Computed values

| Formula | Symmetry | Method | Remark | Total magnetic moment [μB/formula unit] |
|---|---|---|---|---|
| Rb2VO3 | Cmcm | r2SCAN+U | the magnetic order is undecided | 1.00 |
| CrMo₂N₆Zr₃ | P3m1, no. 156 | DFT-HSE06 | not the ground state | 2.30 |
| Cd4Mn6TeS3Se6 | Pm | DFT-HSE06 | another spin order may be lower | 30.00 |
| GePdTi | P2₁/m, no. 11 | DFT-r2SCAN | - | 0.00 |
| WFeSi2 | P21 | DFT-r2SCAN | - | 0.00 |
| lithium nickelate | I4₁/a, no. 88 | r2SCAN+U | - | 0.00 |
| sodium antimonate | Fd3̄m, no. 227 | r2SCAN+rVV10 | - | 0.00 |
| Hf4O5H6 | P21/m | DFT-r2SCAN | - | 0.00 |
| AlCoNi₂ | P4/mmm, no. 123 | DFT-HSE06 | - | 2.27 |
| MoNRe | P6₃mc, no. 186 | DFT-PBEsol | - | 0.00 |
| C₂Co₂Sr | I4/mmm, no. 139 | DFT-r2SCAN | - | 0.00 |
| F₂HKMg | P2/m, no. 10 | r2SCAN+rVV10 | - | 0.00 |